Simulation summary

crystal; space group; system; functional; remark; phonon-limited resistivity at 300 K [μΩ cm]
Nb7B4C4; Immm; -; r2SCAN; -; 28.0
Sr2OsGa; R3m; -; PBEsol; -; 27.5
GaAgAu2; P4/mmm; on the lattice of Pd2AgGa; r2SCAN; -; 5.6
barium digermanide; R-3m; -; PBEsol; doubtful; 49.2